{"formula": "VZrS4", "sg": "Pc, No. 7", "xc": "SevenNet-l3i5 (machine-learned potential)", "remark": "doubtful: it relaxed to a cell whose proportions differ from the given one's by over 8%; without LO-TO splitting", "highest Γ-point phonon frequency [1/cm]": 355}
{"formula": "Sn2PtPdBa", "sg": "P4/nmm, No. 129", "xc": "r²SCAN", "optical dielectric constant (real part, 633 nm)": -10, "ε2 at 633 nm": 12}
{"formula": "Ga2HgSeTe3", "sg": "P1, No. 1", "xc": "GGA-PBEsol", "wavenumber of the lowest-lying optical phonon at the Brillouin zone centre (negative if imaginary) [1/cm]": 41.53}
{"formula": "Au3Pd6Mn", "sg": "Pbam, No. 55", "xc": "r²SCAN", "formation energy from the elements [eV atom⁻¹]": -0.17}